Computed values

| Formula | Symmetry | Functional | Result |
|---|---|---|---|
| Ba2MgAu3Bi4 | #115 | r2SCAN+rVV10 | magnitude of e²qQ/h at the Mg site 3.01 MHz; highest pure quadrupole resonance frequency of magnesium 0.904 MHz |
| CoNiRh | #11 | DFT (r2SCAN) | magnitude of e²qQ/h at the Ni site 4.70 MHz; highest pure quadrupole resonance frequency of nickel 2.52 MHz; Rh-site Vzz 1.93 ×10²¹ V/m²; η of the EFG at Rh 0.34 |
| BiZnF6 | P-31c | DFT (r2SCAN) | magnitude of e²qQ/h at the Zn site 4.97 MHz; highest pure quadrupole resonance frequency of zinc 1.49 MHz; F-site Vzz 14.6 ×10²¹ V/m²; η of the EFG at F 0.19 |
| aluminogermanate sodalite Na4Al3Ge3O12Br | - | DFT (r2SCAN) | magnitude of e²qQ/h at the Al site 0.151 MHz; highest pure quadrupole resonance frequency of aluminum 0.045 MHz; Ge-site Vzz 0.43 ×10²¹ V/m²; η of the EFG at Ge 0.00; magnitude of e²qQ/h at the Ge site 2.03 MHz; highest pure quadrupole resonance frequency of germanium 0.338 MHz |